First-principles data

GeZr3O8 in No. 139 was studied in SevenNet-l3i5 (machine-learned potential), where its unit cell volume (24 atoms) equals 262.7 Å³ and its volume per atom equals 10.94 Å³.

perovskite LaTiO3 in No. 62 was studied in PET-OMAD-S (machine-learned potential), where its unit cell volume (Z = 4) equals 246.3 Å³.

Cu2ZnSnSe2S2 in No. 1 was studied in PET-OMAD-S+D3(BJ) (machine-learned potential), where its conventional cell volume (8 atoms) equals 162.0 Å³ and its volume per atom equals 20.25 Å³.

Nb2MoReS8 in No. 25 was studied in GFN1-xTB (tight binding) (remark: doubtful: it relaxed to a cell whose proportions differ from the given one's by over 8%), where its unit cell volume equals 200.1 Å³ and its number of formula units Z equals 1.

Within PET-OMat-S (machine-learned potential), Ti2ReRu in Fm-3m is found to have a unit cell volume of 238.3 Å³, a number of atoms in the cell of 16 and a volume per atom of 14.89 Å³.

K2CdZnF6 in No. 225 was studied in PET-MAD-S 1.6 (machine-learned potential), where its cell volume (40 atoms) equals 595.4 Å³ and its volume per atom equals 14.88 Å³.

MnCoGe2 in No. 11 was studied in r²SCAN, where its unit cell volume equals 1229 Å³, its number of formula units Z equals 20 and its volume per atom equals 15.36 Å³.

In3VO7 in No. 160 was studied in GGA-PBEsol, where its cell volume V (hexagonal axes, 33 atoms) equals 488.2 Å³.